## YAu4Ga (Cmmm)
DFT (PBEsol) results
conventional cell volume (Z = 2): 229.0 Å³
volume per atom: 19.08 Å³